Calculations on AlNbO4 (P21212) (-0.5% biaxial strain in the (100) plane) with SevenNet-l3i5 (machine-learned potential) yield a cell volume per atom of 10.5 Å^3/atom.
With rev-vdW-DF2, we obtain for CaSn<sub>2</sub>P<sub>2</sub> (R-3m) a density of 4.58 g/cm³ and a density of states at the Fermi level of 0.082 per eV per atom.
With r2SCAN, we obtain for Ta<sub>4</sub>Fe<sub>3</sub> (I4/mmm) a total spin magnetization with SOC of 4.05 μB per formula unit.
With r2SCAN, we obtain for HfB<sub>2</sub>O<sub>5</sub> (P2<sub>1</sub>/c) (at 600 K) a wavenumber below which modes carry 50% of the heat in a polycrystal with 100 nm grains of 93 cm⁻¹ and a wavenumber below which modes carry 90% of the heat in a polycrystal with 100 nm grains of 627 cm⁻¹.
With r²SCAN+rVV10, we obtain for Sr5Ag2N (Fmmm) an exfoliation energy of 43.0 meV Å⁻², a per-atom exfoliation energy of 215 meV/atom, an interlayer binding energy for an energetically more favourable stacking of 43.2 meV Å⁻², a density of states D(E<sub>F</sub>) of the free-standing layer of 0.68 per eV per atom and a work function W of the 2D sheet of 2.74 eV.
With r²SCAN+rVV10 and r²SCAN, we obtain for Ba<sub>3</sub>Sb<sub>2</sub>S<sub>7</sub> (C2/c) a wavenumber of the most intense infrared band of 289 cm⁻¹, an integrated intensity of the strongest infrared absorption band of 342 km/mol, a total integrated IR intensity of 3385 km/mol and a highest polar LO phonon frequency of 492 cm⁻¹.
Calculations on Ti4FeSb2 (I4/mcm) with r2SCAN yield a total magnetic moment per atom of 0.00 Bohr magnetons per atom.
Calculations on ordered BaSn<sub>0.5</sub>Ge<sub>0.5</sub> (P2<sub>1</sub>/m) with r2SCAN yield a nearest-neighbour bond length d(Sn–Ge) of 2.82 angstrom and a nearest-neighbour bond length d(Ba–Ge) of 3.51 angstrom.
With r2SCAN, we obtain for HfIn<sub>2</sub> (Cmmm) an E<sub>f</sub> of -0.22 eV atom⁻¹.
Calculations on a N-on-As substitution in VRuAs (F-43m) (in the growth that favours it most) with r²SCAN with HSE06 band edges (remark: further charges may be stable) yield an E<sub>f</sub>(q = +2, E<sub>F</sub> = E<sub>VBM</sub>) of 5.06 eV, an E<sub>f</sub>(q = +1, E<sub>F</sub> = E<sub>VBM</sub>) of 5.36 eV, an E<sub>f</sub>(q = 0, E<sub>F</sub> = E<sub>VBM</sub>) of 5.50 eV and an E<sub>f</sub>(q = -2, E<sub>F</sub> = E<sub>VBM</sub>) of 8.28 eV.
Calculations on CuNbAl2 (P4/mmm) with LDA yield a density of states N(E) averaged over approximately E<sub>F</sub> ± 0.2 eV of 0.272 states/eV per atom and an average Fermi velocity of 5.853 10⁵ m/s.
With PBEsol, we obtain for ordered YTa<sub>0.5</sub>Nb<sub>0.5</sub>Sn (P-4m2) (+4.5% shear strain between [110] and [001]) a density of states N(E) averaged over approximately E<sub>F</sub> ± 0.2 eV of 1.043 states/eV per atom, a ΔE vs. the undeformed cell of 7.403 meV/atom and a shear component of the stress tensor of 2.277 GPa.
Calculations on Ag<sub>5</sub>Br<sub>4</sub>Cl<sub>2</sub> (C2/m) with r²SCAN+rVV10 yield a nearest-neighbour bond length d(Ag–Br) of 2.60 angstrom and a nearest-neighbour bond length d(Ag–Cl) of 2.71 angstrom.
With r²SCAN+U+rVV10, we obtain for CsPbMn<sub>2</sub>Cl<sub>8</sub> (P-3) a cell volume per atom of 28.8 Å^3/atom.
Calculations on BaAu<sub>2</sub>P<sub>4</sub> (Fddd) with r²SCAN+SOC (remark: The undoped crystal's own electrons and holes change the coefficient by 10 μV/K or more up to 10¹⁸ per cm³ at 600 K and up to 10¹⁹ at 900 K, and the second set's often at heavier doping and lower temperature too. Those values hang on the gap, and on giving electrons and holes the same relaxation time. r2SCAN usually makes a gap too narrow. HSE06 gives these bands a gap of 0.74 eV) yield a Seebeck coefficient at zero doping and 300 K with 1/τ(E) ∝ DOS(E) of 400 μV/K, a Seebeck coefficient at zero doping and 600 K with 1/τ(E) ∝ DOS(E) of 332 μV/K and a Seebeck coefficient at zero doping and 900 K with 1/τ(E) ∝ DOS(E) of 275 μV/K.
With r²SCAN+SOC, we obtain for valence-band holes in erbium oxysulphide (Er<sub>2</sub>O<sub>2</sub>S) (P-3m1) a thermopower at 300 K for a doping level of 1e+18 cm⁻³ of 563 μV/K, a thermopower at 300 K for a doping level of 1e+19 cm⁻³ of 367 μV/K, a thermopower at 300 K for a doping level of 1e+20 cm⁻³ of 190 μV/K and a thermopower at 300 K for a doping level of 1e+21 cm⁻³ of 66 μV/K.
With r2SCAN, we obtain for Rb<sub>2</sub>Pb<sub>4</sub>O<sub>7</sub> (P-1) an elastic stiffness C45 of -0.2 GPa, an elastic stiffness C46 of -0.1 GPa and an elastic stiffness C56 of -3.2 GPa.
Calculations on ordered AgAlSe<sub>1.5</sub>S<sub>0.5</sub> (C2) with HSE06 (remark: with a line 65% as strong at 170 cm⁻¹) yield a wavenumber of the most intense Raman band in the 150–450 cm⁻¹ region at the HSE06 level of 230 cm⁻¹.
Calculations on RaMnOsO<sub>6</sub> (C2) with r²SCAN+U yield an electron effective mass perpendicular to the bc plane of 2.2 m_0, an electron effective mass m<sub>e</sub>* along the b direction of 4.6 m_0 and an electron effective mass along [001] of 32 m_0.
Calculations on Hg2Pd3 (C2/m) (on the lattice of Hg2Ag3) with r2SCAN yield a lowest Γ-point phonon frequency excluding acoustic modes (imaginary reported as negative) of 44.95 cm⁻¹.
With LDA, we obtain for Al<sub>2</sub>BP<sub>3</sub> (I-4m2) a lowest Γ-point phonon frequency excluding acoustic modes (imaginary reported as negative) of 119.4 cm⁻¹.
With PBEsol, we obtain for ordered Ti<sub>2</sub>CTe<sub>0.5</sub>Se<sub>0.5</sub> (P-6m2) an arithmetic mean of the Voigt and Reuss shear moduli of 116.2 GPa, a VRH-averaged elastic modulus E of 282.1 GPa, an elastic stiffness constant C<sub>11</sub> of 306.4 GPa, an elastic stiffness constant C<sub>12</sub> of 91.69 GPa, an elastic stiffness constant C<sub>13</sub> of 95.37 GPa and an elastic stiffness constant C<sub>33</sub> of 302.0 GPa.
With r2SCAN, we obtain for YCo<sub>9</sub>Ge<sub>4</sub> (I4/mcm) a principal EFG component V<sub>zz</sub> at the Y site of 2.54 ×10²¹ V/m², a η of the EFG at Y of 0.00, a principal EFG component V<sub>zz</sub> at the Ge site of -6.23 ×10²¹ V/m², a η of the EFG at Ge of 0.28, an absolute value of the nuclear quadrupole coupling constant of germanium of 29.5 MHz and a highest nuclear quadrupole resonance frequency of germanium of 4.89 MHz.
Calculations on ordered Al<sub>0.8</sub>Ga<sub>0.2</sub>P<sub>0.2</sub>As<sub>0.8</sub> (R3m) with HSE12 yield an electron effective mass of 0.32 m_0.
Calculations on a random mixed crystal of YTi<sub>0.5</sub>Fe<sub>0.5</sub>O<sub>3</sub> (Pnma) with r²SCAN+U yield an E<sub>f</sub> of -3.29 eV atom⁻¹.
Calculations on Ba<sub>2</sub>SnF<sub>8</sub> (20-1) (C2/m) (terminated by F over F and Ba, from the bulk band edges) with r2SCAN yield a valence band maximum below the vacuum level of 9.18 eV.
With HSE06, we obtain for Li3TcH7 (P1) a calculated energy gap of 1.90 eV.
Calculations on Gd2O2ICl (P4mm) with r²SCAN+rVV10 yield an effective DOS N<sub>v</sub> (T = 300 K) of 1.1e+20 cm⁻³, an E(VB) − E(VB−1) in the spin channel of the valence-band maximum of 0.62 eV and an energy separation between the spin-up and spin-down valence-band maxima of 0.09 eV.
Calculations on Heusler TbAu2In with r2SCAN yield an imaginary part of the interband dielectric function at 3 eV of 6.1 and an imaginary part of the interband dielectric function at 5 eV of 6.5.
Calculations on PdCuAl2 (P4/mmm) with r2SCAN yield a real part of the dielectric constant at a wavelength of 633 nm of -2.0 and an imaginary part of the dielectric function at 633 nm of 22.
With r2SCAN, we obtain for Y2ScCu (Imm2) a nearest-neighbour bond length d(Sc–Cu) of 2.69 angstrom and a nearest-neighbour bond length d(Y–Cu) of 2.97 angstrom.
Calculations on Ta<sub>2</sub>CrIr (P4/mmm) with PBEsol yield a density of states N(E) averaged over approximately E<sub>F</sub> ± 0.2 eV of 0.688 states/eV per atom and an average Fermi velocity of 3.878 10⁵ m/s.